Computed values

crystal & space group & functional & volume of the unit cell [Å³] & number of atoms in the cell \\
\hline
PdPt₇Sn & Imm2, no. 44 & SCAN+rVV10 & 272.3 & 18 \\
Zr2P2O & C2/m & DFT-r2SCAN & 378.4 & 20 \\